Calculated properties

According to r2SCAN+rVV10, Pca21 ZrO2(210) on I41/amd Mo2N(101), which rearranged (remark: this method missed its lab check) has a film's through-thickness static dielectric constant κ of 22.6.